DFT results

r2SCAN+rVV10 gives La2AgAlTe5 (Cmc2_1) a highest lattice vibrational frequency of 356 cm-1, a maximum longitudinal phonon frequency at the Gamma point of 356 cm-1, a first moment of the normalized phonon density of states of 112 cm-1, a Debye temperature ΘD based on the mean phonon frequency ⟨ω⟩ of 214 K, a maximum phonon gap of 119 cm-1 and an energy of zero-point lattice vibrations of 20.8 meV per atom. r²SCAN predicts that TaFeRuZn (F-43m) has a magnitude of the spin contribution to the iron magnetic moment in the presence of SOC of 2.18 Bohr magnetons. r2SCAN+U gives MnVF5 (Immm) a minimum V–F interatomic distance of 1.92 Å and a minimum Mn–F interatomic distance of 2.00 Å. HSE06 with spin–orbit coupling predicts that the AlAs1−xSbx (x = 0.625)/InxAl1−xAs (x = 0.625) heterojunction, strained to GaAs0.4375Sb0.5625 (110) has a conduction band offset of In0.625Al0.375As with respect to AlAs0.375Sb0.625 of -0.506 eV, a valence band offset of AlAs0.375Sb0.625 with respect to In0.625Al0.375As of 0.302 eV, a theoretical band gap Eg of AlAs0.375Sb0.625 of 1.35 eV and a theoretical band gap Eg of In0.625Al0.375As of 1.15 eV.